Computed values

Within r2SCAN, Ir4 O24 Sr11 (I4_1/a, #88) (remark: may be too low, without LO-TO splitting) is found to have a highest phonon frequency ω_max of 740 cm⁻¹.
Within r2SCAN, Ba4 Cu2 O9 Sc2 (Fmmm, #69) is found to have a highest phonon frequency ω_max of 730 cm⁻¹, a first moment of the normalized phonon density of states of 267 cm⁻¹, a Θ_D from the first moment of the phonon DOS of 512 K, a largest gap in the phonon spectrum of 0 cm⁻¹, an E_ZPE of 49.7 meV per atom and a specific heat c_v at 298 K of 0.394 J g⁻¹ K⁻¹.